Computed values

r²SCAN run on Gd3MoO7 in P212121, Mo 3d core level, reference: molybdenum, in space group 229 finished: initial state part of the shift = 2.03 eV